1. Ag2 Cl8 La1 Mn1 (space group #2): r²SCAN+U+rVV10 electron effective mass along a direction 5° from [110] 2.0 m₀, electron effective mass along a direction 8° from [1−10] 27 m₀
2. Na4 Se6 Si2 Sn1 (space group #5): r2SCAN effective mass of electrons at an angle of 3° to the crystallographic a axis 0.44 m₀, electron effective mass along b 0.53 m₀, effective mass of electrons at an angle of 3° to the normal of the ab plane 1.8 m₀
3. Cs1 N4 Na3 O12 (space group #155): r2SCAN ab-plane effective electron mass 2.4 m₀, conduction-band effective mass along c 4.5 m₀
4. Ge1 O24 P6 Ta3 (space group #146): r2SCAN ab-plane effective electron mass 3.4 m₀, conduction-band effective mass along c 3.2 m₀